PBEsol run on LiYSe2 (P-3m1) finished: unit cell volume = 89.36 Å³, number of formula units Z = 1, volume per atom = 22.34 Å³
r2SCAN run on B2 RuV (No. 221) finished: volume of the unit cell = 26.62 Å³, number of atoms in the cell = 2, volume per atom = 13.31 Å³
BKS (force field) run on silicon dioxide (No. 5) finished: unit-cell volume = 423.4 Å³, number of formula units Z = 8
optB88-vdW run on AgYAs (No. 187) finished: unit cell volume (Z = 1) = 65.75 Å³